r2SCAN+U+rVV10 gives vanadium(III) chloride (space group P-1) an elastic constant C44 of 6.3 GPa, an elastic constant C55 of 6.0 GPa, an elastic constant C66 of 22.9 GPa, an elastic constant C14 of -0.3 GPa, an elastic constant C15 of -1.3 GPa and an elastic constant C16 of 1.9 GPa.

r²SCAN predicts that VCoSi (space group F-43m) (at 300 K) has a frequency at which the normalised accumulated lattice thermal conductivity reaches 50% of 160 1/cm and a frequency at which the normalised accumulated lattice thermal conductivity reaches 90% of 279 1/cm.

r2SCAN+rVV10 gives Bi9Sb4As3 (space group R-3m) an ωp,min over all directions of 3.20 eV, a ħω_p (largest principal component) of 3.38 eV, a plasma frequency ωp along a of 3.38 eV, a b-axis plasma frequency of 3.38 eV, a plasma frequency along the c axis of 3.20 eV and an RMS Fermi velocity vF,rms of 7.27 10⁵ m/s.

r2SCAN+D3(BJ)-ATM predicts that Cd5MgS4Se2 (space group Pmm2) has an orientationally averaged electronic relative permittivity εr,∞ of 5.409 and a long-wavelength index of refraction (isotropic average) of 2.326.

r²SCAN gives Ca2LaNbO6 (space group R3) an elastic constant C15 of -13.1 GPa.

r2SCAN+rVV10 gives PaS3 (space group P21/m) an electron band mass of 5.60 m0.

r²SCAN predicts that ordered Sn0.5Ge0.5 (space group F-43m) has a number of electrons in occupied 5s states per Sn atom of 1.3, an occupied Sn 5s band center relative to the Fermi level of -7.99 eV, a number of electrons in occupied 5p states per Sn atom of 2.4, an occupied Sn 5p band center relative to the Fermi level of -3.55 eV, a number of electrons in occupied 4s states per Ge atom of 1.4 and an occupied Ge 4s band center relative to the Fermi level of -9.03 eV.

GGA-PBEsol predicts that ordered Ca2Zn0.5Cd0.5As2 (space group Cm) (remark: doubtful) has a static εr of 18.7.